Computed values

When Na2SrSn3O8 (R3m) is calculated with r2SCAN, the electron mass (in the ab plane) is 0.32 m_e and the electron mass (along c) is 0.46 m_e.
We ran r2SCAN on AlTi2O5 (Cmcm) and found that its site moments (Ti) is 0.34 μB.
We ran OFR2 on a neutral Ag vacancy (site 2 of 9) in Ag9Cu3Sn4 (Pm) (32 atoms/cell) (remark: doubtful: the k-mesh, or the interpolation on it, may be too coarse) and found that its density of states within about 0.4 eV of the Fermi level is 0.306 states/eV per atom.
We ran r2SCAN on Rh3Sn (P63/mmc) and found that its bulk modulus is 223 GPa.
When NdNi4B (P6/mmm) is calculated with r2SCAN, the elastic constant (C11) is 270 GPa, the elastic constant (C12) is 108 GPa, the elastic constant (C13) is 106 GPa, the elastic constant (C33) is 299 GPa and the elastic constant (C44) is 69.6 GPa.
When LaIrPtGa5 (Imm2) is calculated with r2SCAN, the electrons per atom (filled shells, La 5d) is 2.0, the band centre from the Fermi level (filled shells, La 5d) is -2.75 eV, the electrons per atom (filled shells, La 4f) is 0.2, the band centre from the Fermi level (filled shells, La 4f) is -1.52 eV, the electrons per atom (filled shells, Ir 5d) is 8.1 and the band centre from the Fermi level (filled shells, Ir 5d) is -3.07 eV.
When MgRh2P2 (I4/mmm) is calculated with r2SCAN, the field gradient Vzz (Mg) is -0.27 ×10²¹ V/m², the field gradient's asymmetry (Mg) is 0.00, the quadrupole coupling size (Mg) is 1.31 MHz, the highest NQR line (Mg) is 0.392 MHz, the field gradient Vzz (Rh) is -1.33 ×10²¹ V/m² and the field gradient's asymmetry (Rh) is 0.00.
We ran r2SCAN on Co3BeSi4 (C2/m) and found that its calculated band gap is 0.00 eV.